At the r2SCAN+U level, monoclinic Cu$_{2}$MgO$_{4}$ (space group #10) (temperature: 300) shows a c-axis lattice thermal conductivity at 300 K from the Boltzmann transport equation with r2SCAN+U of 10.10 W m-1 K-1.